DFT results

formula & space group & theory & remark & result \\
\hline
melt-quenched amorphous Si$_{0.65}$Al$_{0.22}$Y$_{0.13}$O$_{0.765}$N$_{0.706}$ & - & r2SCAN+rVV10 & a learned potential made the glass & mass density 3.268 g/cc; Young's modulus 161.150 GPa; mean number of nearest neighbours around a cation 4.402; mean bond distance 1.862 Å; energy of formation ΔE$_f$ -2.176 eV atom⁻¹ \\
Mn$_2$Sb$_2$S$_5$ & C2/m & r2SCAN+rVV10 & - & ρ 4.38 g/cc; energy above the convex hull of competing phases 73 meV atom⁻¹; atomisation energy per atom 3.69 eV atom⁻¹ \\
melt-quenched amorphous 44.5In$_2$O$_3$·23.5Ga$_2$O$_3$·20.2SnO$_2$·11.8HfO$_2$ & - & r2SCAN+rVV10 & a learned potential made the glass & mass density 6.66 g/cc \\
Hf$_2$Mo$_2$C$_3$ & C2/m & r2SCAN & - & ρ 10.91 g/cc; energy above the convex hull of competing phases 43 meV atom⁻¹; atomisation energy per atom 7.32 eV atom⁻¹; density of states at the Fermi level 0.39 per eV per atom \\